Simulation summary

## PbSc₂RuO₆ (R3), (0001) in-plane biaxial strain of +2%
HSE06 results
mean atomic volume: 12.9 Å³/atom

## Co₃PdTe₈ (C2/m)
r²SCAN+rVV10 results
mean atomic volume: 23.1 Å³/atom

## Hf₂MoSi₂ (P4/mbm)
r2SCAN results
mean atomic volume: 16.6 Å³/atom

## Pd₅PtAu₂ (Pbam)
r2SCAN results
mean atomic volume: 15.6 Å³/atom

## TlNiPuS₃ (Cmcm)
r2SCAN results
mean atomic volume: 23.7 Å³/atom

## CoNi₆AgAl₈ (Cmmm)
PBEsol results
mean atomic volume: 12.2 Å³/atom

## GdSeBr (Pmmn)
r²SCAN+rVV10 results
mean atomic volume: 31.3 Å³/atom

## Nb2IrS6 (C2/m)
r²SCAN+rVV10 results
mean atomic volume: 19.2 Å³/atom

## Zr₀.₁₂₅Ti₀.₈₇₅O₂ (Pbca), random mixed crystal
r2SCAN results
mean atomic volume: 11.1 Å³/atom

## NdZnPO (R3̄m)
HSE06 results
mean atomic volume: 17.8 Å³/atom

## Hf₂CoNi₉ (P4/mmm)
r2SCAN results
mean atomic volume: 12.0 Å³/atom

## Na₂SnSe₂S (C2/m)
r2SCAN results
mean atomic volume: 23.2 Å³/atom